Compound	Symmetry	Functional	Remark	Theoretical density [g/cm^3]
AuP2O6	C2/c	DFT (r2SCAN)	elastically unstable	4.55